Calculations on monoclinic C5H4ClNO2 [P21/c] with r2SCAN+rVV10 yield an electron effective mass for density of states calculations of 6.6 m_0, an effective conduction band density of states (300 K) of 4.3e+20 cm⁻³, an energy separation between the two lowest conduction bands of 0.00 eV, a hole mass of 11 m_0, a hole DOS mass mdh of 11 m_0 and an effective density of states in the valence band at room temperature of 9.6e+20 cm⁻³.